crystal	symmetry	theory	unit cell volume (Z = 1) [Å³]
HfZr₂S₄Se₂	P3̄m1	r2SCAN+D3(BJ)	210.9